First-principles data

At the DFT (r2SCAN) level, indium niobate (P2/c, No. 13) shows a hull distance of 0.0 meV/atom, a cohesion energy of 5.88 eV per atom and a crystal density of 6.22 g/cm3.